Simulation summary

Formula	Symmetry	Case	Method	Result
C12H28N6NiO6	P-1	-	r2SCAN+rVV10	electric field gradient (EFG) Vzz at nickel nuclei 11.2 ×10²¹ V/m²; Ni-site field-gradient asymmetry parameter 0.60; Ni NQCC (absolute value) 43.7 MHz; highest-frequency Ni NQR line 23.1 MHz
Sn5Ge4Si3	P3m1	-	PET-OMat-S (machine-learned potential)	lowest zone-center optical phonon frequency (negative if imaginary) 26.49 cm^-1
HfZr4Se10	P-3m1	-	TASK	orientationally averaged effective hole mass (harmonic average) 0.642 m_e
K2TlCuCl6	I4/m	-	r2SCAN+rVV10	E_form -1.5 eV/atom
Zn2In2O5	P63/mmc	-	DFT-r2SCAN	electron Fröhlich coupling constant 1.07; electron polaron binding energy Ep 59 meV; polaron-renormalized electron effective mass 0.24 m_e; mean polar LO phonon energy 54 meV
Bi2(SO4)3	C2/c	hole carriers	r2SCAN with spin–orbit coupling	maximum PF/τ at room temperature 14 ×10¹⁰ W/(m K² s); maximum PF/τ at 600 K 13 ×10¹⁰ W/(m K² s); maximum PF/τ at 900 K 12 ×10¹⁰ W/(m K² s)
KInTe2	I4/mcm	at 300 K	r2SCAN+rVV10	median phonon group velocity (heat-carrying modes, minimum-κ direction) 1.1 km/s; median lifetime of heat-carrying phonons along the direction of lowest thermal conductivity 25 ps
La2CuS4	P21/c	-	DFT-r2SCAN	rms vibrational amplitude of lanthanum along a single axis at T = 298 K 0.095 Å; rms vibrational amplitude of copper along a single axis at T = 298 K 0.156 Å; rms vibrational amplitude of sulfur along a single axis at T = 298 K 0.108 Å